monoclinic SrLi2GeS2Se2 in C2, No. 5 ((001) in-plane biaxial strain of -2%) was studied in r²SCAN, where its first-shell Sr bond distance (max.) equals 3.349 angstrom and its relative change in the (001) interplanar spacing equals 1.486 %.